First-principles data

- orthorhombic CsRbAs2P in #69: r2SCAN+rVV10 energy above hull 19 meV/atom, cohesive energy 2.81 eV/atom, density 3.72 g/cm³
- triclinic C16H16N4O in #2: r2SCAN+rVV10 energy above hull 218 meV/atom, cohesive energy 4.98 eV/atom, density 1.37 g/cm³
- Rb2USe2S2 in Immm: r2SCAN+rVV10 energy above hull 99 meV/atom, cohesive energy 4.11 eV/atom, density 4.78 g/cm³, formation energy with spin-orbit coupling -1.384 eV/atom
- trigonal Cs3Cd2GeBr9 in #164: r2SCAN+rVV10 energy above hull 16 meV/atom, cohesive energy 2.89 eV/atom, density 4.72 g/cm³
- monoclinic iron aluminum oxide Fe3Al5O12 in #12: r2SCAN+U energy above hull 62 meV/atom, density 4.15 g/cm³
- rhombohedral sodium thallium indium fluoride Na2TlInF6 in #146: r2SCAN meta-GGA energy above hull 42 meV/atom, cohesive energy 3.90 eV/atom, density 5.01 g/cm³, formation energy with spin-orbit coupling -2.685 eV/atom
- rhombohedral sodium actinium uranium selenide NaAc2USe6 in #146: r2SCAN+rVV10 energy above hull 111 meV/atom, cohesive energy 4.92 eV/atom, density 6.37 g/cm³, formation energy with spin-orbit coupling -1.829 eV/atom
- monoclinic CaLaMnNbO6 in #7: r2SCAN+U energy above hull 50 meV/atom, density 5.09 g/cm³
- K3TaTe3S in R3m: r2SCAN+rVV10 energy above hull 18 meV/atom, cohesive energy 3.78 eV/atom, density 4.11 g/cm³, formation energy with spin-orbit coupling -1.068 eV/atom
- orthorhombic barium lead sulfide BaPb3S4 in #65: r2SCAN+rVV10 energy above hull 15 meV/atom, cohesive energy 4.08 eV/atom, density 6.63 g/cm³, formation energy with spin-orbit coupling -1.006 eV/atom
- trigonal thallium bismuth cadmium fluoride TlBiCdF6 in #163: r2SCAN meta-GGA energy above hull 95 meV/atom, cohesive energy 3.52 eV/atom, density 5.89 g/cm³, formation energy with spin-orbit coupling -2.245 eV/atom
- CsKNa2S2 in P4mm: r2SCAN+rVV10 energy above hull 25 meV/atom, cohesive energy 2.98 eV/atom, density 2.81 g/cm³
- rhombohedral cesium gadolinium sulfide CsGdS2 in #166: r2SCAN+rVV10 energy above hull 0.0 meV/atom, cohesive energy 4.94 eV/atom, density 5.02 g/cm³
- rhombohedral lithium copper tin chloride LiCuSn2Cl6 in #146: r2SCAN+rVV10 energy above hull 53 meV/atom, cohesive energy 3.29 eV/atom, density 3.55 g/cm³, formation energy with spin-orbit coupling -1.231 eV/atom
- Tl5In3Se8 in P-42m: r2SCAN+rVV10 energy above hull 1 meV/atom, cohesive energy 3.17 eV/atom, density 7.42 g/cm³, formation energy with spin-orbit coupling -0.552 eV/atom
- rhombohedral Rb3Tl3GeI8 in #166: r2SCAN+rVV10 energy above hull 47 meV/atom, cohesive energy 2.68 eV/atom, density 4.62 g/cm³, formation energy with spin-orbit coupling -0.953 eV/atom
- rhombohedral BaTiO3 in R3m: r2SCAN meta-GGA energy above hull 0.0 meV/atom, cohesive energy 6.46 eV/atom, density 5.94 g/cm³; vs observed: BaTiO3 (P4mm): density 6.017 g/cm³ (theoretical (fully dense) density)
- Zr(HPO3)2 in P-3m1: r2SCAN+rVV10 energy above hull 0.0 meV/atom, cohesive energy 5.50 eV/atom, density 3.08 g/cm³
- rhombohedral CaSeF6 in #148: r2SCAN meta-GGA energy above hull 114 meV/atom, cohesive energy 3.84 eV/atom, density 3.13 g/cm³
- LiIO3 in P42/n: r2SCAN meta-GGA energy above hull 0.0 meV/atom, cohesive energy 3.27 eV/atom, density 4.12 g/cm³, formation energy with spin-orbit coupling -0.988 eV/atom; vs observed: LiIO3 (P63): density 4.502 g/cm³ (305 K), formation enthalpy -120.31 kcal/mol (298 K)
- rhombohedral indium niobium oxide InNbO3 in #148: r2SCAN+rVV10 energy above hull 87 meV/atom, cohesive energy 5.90 eV/atom, density 5.05 g/cm³
- orthorhombic lithium barium holmium telluride LiBaHoTe3 in #63: r2SCAN+rVV10 (remark: 4f levels left out) energy above hull 0.0 meV/atom, density 6.05 g/cm³, formation energy with spin-orbit coupling -1.722 eV/atom
- Ba6Cu2N in P21/c: r2SCAN meta-GGA energy above hull 81 meV/atom, cohesive energy 2.89 eV/atom, density 4.52 g/cm³
- orthorhombic europium yttrium vanadium oxide Eu3YV4O16 in #21: r2SCAN meta-GGA energy above hull 1 meV/atom, cohesive energy 6.18 eV/atom, density 5.05 g/cm³
- GaSnBr3 in R3c: r2SCAN+rVV10 energy above hull 101 meV/atom, cohesive energy 2.84 eV/atom, density 4.30 g/cm³, formation energy with spin-orbit coupling -0.644 eV/atom
- tetragonal MgGa2GeN4 in #121: r2SCAN meta-GGA energy above hull 24 meV/atom, cohesive energy 4.47 eV/atom, density 5.27 g/cm³
- orthorhombic InCm2SbO7 in #74: r2SCAN meta-GGA energy above hull 0.0 meV/atom, cohesive energy 5.57 eV/atom, density 9.37 g/cm³, net moment 0.00 μB per formula unit, formation energy with spin-orbit coupling -2.603 eV/atom
- rhombohedral thallium platinum sulfide TlPt2S3 in #166: r2SCAN+rVV10 energy above hull 6 meV/atom, cohesive energy 4.49 eV/atom, density 8.76 g/cm³, formation energy with spin-orbit coupling -0.488 eV/atom
- orthorhombic gadolinium gallium sulfide Gd3GaS6 in #36: r2SCAN meta-GGA energy above hull 0.0 meV/atom, cohesive energy 5.25 eV/atom, density 5.19 g/cm³
- CsCu2AuS2 in C2/m: r2SCAN+rVV10 energy above hull 29 meV/atom, cohesive energy 3.74 eV/atom, density 5.41 g/cm³, formation energy with spin-orbit coupling -0.572 eV/atom
- trigonal FrP3O8 in #147: r2SCAN meta-GGA energy above hull 5 meV/atom, density 4.32 g/cm³, formation energy with spin-orbit coupling -2.237 eV/atom
- monoclinic rubidium cerium terbium sulfide Rb3Ce2TbS6 in #12: r2SCAN+rVV10 (remark: 4f levels left out) energy above hull 3 meV/atom, density 4.27 g/cm³, net moment without the 4f moments of Tb 2 μB per formula unit